First-principles data

1. orthorhombic Ba₂TiS₄ (barium titanium sulfide) [Pnma, No. 62], Ti self-interstitial (Tiᵢ): r²SCAN+rVV10 with HSE06 band edges (remark: From another starting structure this defect rearranged the whole cell, so a lower form exists, its energies are upper limits, and its levels may be wrong) ZPL (e⁻ capture at q = +3) 1.74 eV, lattice relaxation energy for electron capture by the +3 charge state 0.43 eV, mean phonon energy ħω for electron capture at q = +3 33 meV, lower bound on the Huang–Rhys factor S for electron capture in charge state +3 12.9, classical NMP barrier (e⁻ capture, initial charge state +3) 1.01 eV, luminescence band maximum for radiative capture of an electron by the defect with charge +3 1.32 eV
2. triclinic FrZnBP₂O₈ [P-1, No. 2]: DFT-r2SCAN mean atoms-in-molecules (AIM) charge on Fr 0.94 e, mean atoms-in-molecules (AIM) charge on Zn 1.41 e, mean atoms-in-molecules (AIM) charge on B 2.47 e, mean atoms-in-molecules (AIM) charge on P 3.89 e, mean atoms-in-molecules (AIM) charge on O -1.57 e
3. monoclinic Na₅B₂P₃O₁₃ [P2₁, No. 4]: DFT-r2SCAN mh* (∥ b) 19 m₀, valence-band hole effective mass at an angle of 4° to c 20 m₀
4. tetragonal Ca-Ti-Pd compound CaTiPd₂ [P4/mmm, No. 123]: DFT-r2SCAN mean atoms-in-molecules (AIM) charge on Ca 1.31 e, mean atoms-in-molecules (AIM) charge on Ti 1.50 e, mean atoms-in-molecules (AIM) charge on Pd -1.40 e
5. hexagonal Y₁₀Sn₃As₃ (yttrium tin arsenide) [P-62m, No. 189]: DFT-r2SCAN occupation n_4s per As atom 1.5, centre of gravity of the occupied As 4s states with respect to the Fermi energy -11.32 eV, occupation n_4p per As atom 3.9, centre of gravity of the occupied As 4p states with respect to the Fermi energy -3.37 eV
6. triclinic TaIBr₄ [P-1, No. 2]: DFT-r2SCAN crystal density 4.82 g/cm3, decomposition energy (negative if stable) 4 meV per atom, cohesive energy Ec 3.38 eV atom⁻¹
7. BeCdSi2Sb4 [I-4]: DFT-r2SCAN mean atomic volume 27.4 Å³ per atom
8. sillenite-type Bi₁₂TiO₂₀, F on the O site (FO), Wyckoff position 8c at (0.19, 0.19, 0.19): DFT-HSE06 (+/-) transition level above the valence band 3.36 eV, (+/-) transition level below the conduction band 0.16 eV